We ran r²SCAN with HSE06 band edges on an aluminum atom occupying a silicon lattice site in moganite (SiO₂) [#15] (site 8f at 0.17 0.25 0.15, in the growth that favours it most) (remark: further charges may be stable) and found that its defect formation energy ΔHD,q (q = 0, EF = EV) is 1.75 eV and its defect formation energy ΔHD,q (q = -1, EF = EV) is 4.30 eV. We ran r2SCAN on Ca₃Pd₄Zn₄ [#71] and found that its Im ε_inter at ħω = 0.5 eV is 86, its Im ε_inter at ħω = 0.75 eV is 44, its Im ε_inter at ħω = 1 eV is 35, its Im ε_inter at ħω = 1.25 eV is 25, its Im ε_inter at ħω = 1.5 eV is 18 and its Im ε_inter at ħω = 2 eV is 12.